Formula & Space group & Case & Method & Remark & Result \\
\hline
SnNb2O6 & R3 & holes & r2SCAN+SOC & - & thermopower S with 1e+18 carriers/cm³ at 900 K 761 uV/K; thermopower S with 1e+19 carriers/cm³ at 900 K 562 uV/K; thermopower S with 1e+20 carriers/cm³ at 900 K 362 uV/K; thermopower S with 1e+21 carriers/cm³ at 900 K 152 uV/K \\
cadmium(II) hydroxide & Cm, no. 8 & holes & HSE06+SOC & - & thermopower S with 1e+18 carriers/cm³ at 600 K 850 uV/K; thermopower S with 1e+19 carriers/cm³ at 600 K 651 uV/K; thermopower S with 1e+20 carriers/cm³ at 600 K 453 uV/K; thermopower S with 1e+21 carriers/cm³ at 600 K 258 uV/K \\
Ga1 Nb2 Te4 & C2/m, no. 12 & - & r2SCAN+rVV10 & - & ⟨q$_{Bader}$⟩(Ga) 0.47 e; ⟨q$_{Bader}$⟩(Nb) 1.05 e; ⟨q$_{Bader}$⟩(Te) -0.64 e \\
Mg3Rh4Zn & R-3m & - & r2SCAN & - & electric field gradient V$_{zz}$ at Zn -0.21 ×10²¹ V/m²; Zn quadrupolar asymmetry parameter η$_Q$ 0.00; Zn NQCC (absolute value) 0.611 MHz; maximum zinc nuclear quadrupole resonance (NQR) frequency 0.183 MHz \\
CdZn4Te4S & Imm2 & - & r2SCAN+rVV10 & without LO-TO splitting & highest-frequency Γ mode without LO–TO splitting 306 cm^-1 \\
Nb1 Rh7 & Fm-3m, no. 225 & - & PBEsol with the coupling to phonons & - & linear specific heat coefficient 26.27 mJ/(mol K²) \\
In1 O4 Ru1 & P2$_1$/c, no. 14 & - & r2SCAN & - & NN Ru–O separation 1.91 Å; NN In–O separation 2.10 Å \\
ZnC$_2$O$_4$·4H$_2$O & P3$_1$21, no. 152 & - & r2SCAN+rVV10 & without LO-TO splitting & highest-frequency Γ mode without LO–TO splitting 3684 cm^-1 \\
P1 Rb1 S4 Sn1 & P2$_1$/m, no. 11 & - & r2SCAN+rVV10 & - & hole band mass in a direction inclined at 6° to [100] 0.55 m_e; b-axis hole mass m$_h$,b 1.4 m_e; hole effective mass at 6° from the normal to the ab plane 5.8 m_e \\
Br8 Na2 Pu1 Sr1 & P2/m, no. 10 & - & r2SCAN+U & - & energy above hull (E$_{hull}$) 47 meV per atom; ρ 4.04 g/cc \\
Bi1 Np1 Pd1 & F-43m, no. 216 & - & r2SCAN+rVV10 & - & V/N 25.8 Å³/atom \\
bixbyite indium sesquioxide & - & interstitial Zn (Zn$_\text{i}$) diffusion, q = +2 & CCSD(T) embedded in RPA+ & this method missed its lab check & three-dimensional diffusion barrier 0.51 eV \\